Computed values

Task: estimate the DFT-LDA result for SnSiGe2 [P-4m2].
Answer: volume of the unit cell 94.70 Å³ and number of atoms in the cell 4

Task: estimate the DFT (PBEsol) result for TlF [Pm-3m].
Answer: unit-cell volume 36.65 Å³ and number of atoms in the cell 2

Q: What does PET-MAD-S 1.6 (machine-learned potential) give for Nb5Hf [C2/m]?
A: The cell volume is 225.7 Å³ and the number of atoms in the cell is 12.

Task: estimate the DFT (r2SCAN) result for ZrPt3B [Pm-3m].
Answer: cell volume 77.03 Å³ and number of atoms in the cell 5

Q: What does DFT (PBEsol) give for LuLaCsF7 [Amm2]?
A: The unit cell volume (Z = 2) is 372.6 Å³ and the volume per atom is 18.63 Å³.

Task: estimate the DFT (PBEsol) result for GaB3SbP3 [R3m].
Answer: unit cell volume (hexagonal axes) 360.4 Å³ and number of formula units Z 3

Task: estimate the r2SCAN+rVV10 result for Ni2La2O3N [Fmmm].
Answer: cell volume 415.2 Å³ and number of formula units Z 4

Task: estimate the r2SCAN+U result for MoFe3Li4O8 [R-3m].
Answer: cell volume (hexagonal axes) 451.2 Å³ and number of atoms in the cell 48